First-principles data

Formula	Symmetry	Theory	Theoretical E_gap [eV]
Ti3FrF9	#12	hybrid DFT (HSE06)	0.00